DFT results

crystal & space group & case & theory & remark & result \\
\hline
rhombohedral Cs$_{3}$Na$_{3}$MnCl$_{8}$ & #166 & - & r2SCAN+U+rVV10 & - & spontaneous magnetization 0.13 T \\
tetragonal Sr$_{2}$AlBiO$_{6}$ & #87 & - & DFT-LDA & doubtful & hole effective mass (harmonic mean over directions) 1.257 m_0 \\
tetragonal CdV$_{2}$O$_{4}$ & #88 & - & r2SCAN+U & - & mean V spin magnetic moment including the spin polarization it induces 2 μ_B \\
cubic perovskite barium zirconate & - & (210) surface plane, ZrO$_{2}$-terminated, with BaO beneath and, on the other side, BaO-terminated, with ZrO$_{2}$ beneath & r²SCAN & - & γ$_{avg}$ 1.46 J m-2; filled surface-state position with respect to the VB maximum 0.31 eV; energy separation of unfilled surface states below the conduction-band bottom 0.18 eV; azimuthally averaged mean surface stress (tensile > 0) 1.1 N/m \\
Zr4TeSe7 & P3m1 & - & r2SCAN+rVV10 & - & average volume per atom 26.5 Å3/atom \\
orthorhombic RbNa$_{2}$PdO$_{2}$ & #58 & - & r²SCAN & - & absolute value of the nuclear quadrupole coupling constant of sodium 5.71 MHz; highest nuclear quadrupole resonance frequency of sodium 2.88 MHz; electric field gradient (EFG) V$_{zz}$ at oxygen nuclei -7.51 ×10²¹ V/m²; asymmetry parameter of the electric field gradient at O 0.31; absolute value of the nuclear quadrupole coupling constant of oxygen 4.65 MHz; highest nuclear quadrupole resonance frequency of oxygen 1.37 MHz \\
cubic CsNa$_{2}$P & #225 & - & r²SCAN & - & hole effective mass (harmonic mean over directions) 0.374 m_0; elastic stiffness coefficient c$_{11}$ 49.60 GPa; elastic stiffness coefficient c$_{12}$ 10.91 GPa; elastic stiffness coefficient c$_{44}$ -1.46 GPa \\
triclinic NaLiB$_{2}$N$_{2}$H$_{10}$ & #2 & - & r²SCAN & - & theoretical band gap E$_{g}$ 4.60 eV \\